Compound	Space group	Method	Remark	Result
corundum V<sub>2</sub>O<sub>3</sub>	-	RPBE	other calculations of this phase find no net moment	net magnetic moment 2.25 μB per formula unit
GdYAl<sub>4</sub>	F-43m	DFT (PBE)	-	net magnetic moment 7.61 μB per formula unit
epsilon-Ti<sub>2</sub>N	-	DFT (r2SCAN)	-	total spin moment 0.00 μB/formula unit
Li<sub>2</sub>VO<sub>3</sub>(OH)	Pmn2<sub>1</sub>	DFT (r2SCAN)	-	total magnetic moment per formula unit 0.00 μB
Gd<sub>3</sub>PdRh<sub>5</sub>In<sub>3</sub>	Imm2	DFT (r2SCAN)	another spin order may be lower	net moment 21.40 μB/formula unit
LuCrO<sub>3</sub>	R-3	r2SCAN+U	-	magnetic moment 0.00 μB per formula unit
ZrOS	Pnma	DFT (r2SCAN)	-	total magnetic moment per formula unit 0.00 μB
Eu2BiNbO6	C2/m	DFT (r2SCAN)	-	total spin moment per formula unit 14.0 μB
NaSmTe2	R-3m	DFT (r2SCAN)	other calculations of this phase find no net moment	net magnetic moment 5.13 μB per formula unit
MgCo<sub>6</sub>Ga<sub>6</sub>	P6/mmm	DFT (PBE)	another spin order may be lower	total magnetic moment 3.11 μB/formula unit
cubic perovskite TlMnCl<sub>3</sub>	Pm-3m	revPBE	in its own antiferromagnetic order	total spin moment 0.00 μB per formula unit
OsSbS	P2<sub>1</sub>	r2SCAN+rVV10	-	net moment m per formula unit 0.00 μ_B
Ti<sub>3</sub>FeAs<sub>2</sub>	P2<sub>1</sub>/m	DFT (r2SCAN)	-	net magnetic moment 2.28 μB per formula unit
FeCo3	P4/mmm	DFT (r2SCAN)	-	net magnetic moment 8.6 μB per formula unit
Ba5Sb3As	P63/mcm	DFT (r2SCAN)	-	net magnetic moment 1.31 μB per formula unit
Co<sub>7</sub>SnAl<sub>4</sub>	P-3m1	DFT (PBEsol)	another spin order may be lower	net magnetic moment 7.04 μB per formula unit